Computed values

Ca4Bi2Sb (space group I-42d) was studied in r2SCAN+rVV10, where its abs(CQ) for Bi equals 172 MHz, its maximum bismuth nuclear quadrupole resonance (NQR) frequency equals 28.3 MHz, its principal component of the electric field gradient at the antimony site equals 5.20 ×10²¹ V/m², its Sb-site field-gradient asymmetry parameter equals 0.00, its abs(CQ) for Sb equals 68.2 MHz and its maximum antimony nuclear quadrupole resonance (NQR) frequency equals 20.5 MHz.